DFT results

With rev-vdW-DF2, we obtain for a free-standing 2D crystal of orthorhombic tungsten difluoride dioxide (WO2F2) (Cmcm) (2L) a cleavage energy Ecl of 0.28 J/m².